monolayer BiOI stacked on monolayer SnS
functional: HSE06 with r2SCAN's spin-orbit shift
theoretical energy gap of SnS: 2.13 eV
theoretical energy gap of BiOI: 2.01 eV

MgCdZnO3 [P3m1]
functional: HSE06
theoretical band gap Eg: 1.86 eV

NaLiSe [#62], calculated at 300 K
functional: r2SCAN
single-grain lattice thermal conductivity κl (a axis, 100 nm grain): 2.5 W/(m·K)
phonon thermal conductivity in the b direction inside one 100 nm grain: 3.0 W/(m·K)
c-axis lattice thermal conductivity of a single 100 nm grain: 2.4 W/(m·K)

2H-cuprous ferrite [#194]
functional: r2SCAN+U
Pugh's ductility index (B/G): 3.06
longitudinal sound velocity: 6.48 km s⁻¹
sound velocity vT (shear mode): 3.09 km s⁻¹
average sound velocity: 3.48 km s⁻¹
Debye temperature: 460 K
minimum phonon thermal conductivity: 1.4 W/(m·K)

hexagonal molybdenum phosphide, +2% biaxial strain parallel to (11-20)
functional: PET-MAD-S 1.6 (machine-learned potential)
E_strain: 15.77 meV/atom
average in-plane stress (tensile positive): 8.543 GPa

Bi(HSeO3)(SeO3) [#9], Sn on the Bi site (Sn_Bi), in the growth limit that most favours this defect
functional: r2SCAN+rVV10 with HSE06 band edges
formation energy at the VBM for charge state 0: 1.95 eV
formation energy at the VBM for charge state -1: 4.17 eV

SrB2O2(OH)4 [#15]
functional: r2SCAN
energy above the ground-state hull: 0.0 meV/atom
cohesive energy: 5.19 eV atom⁻¹
crystallographic density Dx: 3.01 g/cm³

ScZrFe2Ge2C [#8]
functional: r2SCAN
enthalpy of formation: -0.53 eV atom⁻¹

KMgCrSe3 [#11]
functional: r2SCAN+rVV10
energy above the ground-state hull: 78 meV/atom
cohesive energy: 3.60 eV atom⁻¹
crystallographic density Dx: 3.91 g/cm³

LaCoNiAs2 [#119]
functional: HSE06
remark: doubtful; without LO-TO splitting
highest phonon wavenumber at q = 0 (without LO–TO splitting): 226 cm⁻¹

BeAl2S4 [#121], calculated at 300 K
functional: r2SCAN
κL: 27 W/(m·K)
κ_lat without phonon-isotope scattering: 28 W/(m·K)
κ_lat (grain size 100 nm): 12 W/(m·K)
lattice thermal diffusivity αL: 16 mm²/s
isochoric heat capacity Cv: 1.74 MJ/(m³ K)
anharmonic phonon line width in % of frequency (heat-capacity-weighted average): 0.51

Mo2MnB2 [P4/mbm]
functional: r2SCAN
crystallographic density Dx: 8.36 g/cm³
energy relative to competing phases: -64 meV/atom
cohesive energy: 5.87 eV atom⁻¹
electronic density of states at the Fermi level N(EF): 0.33 per eV per atom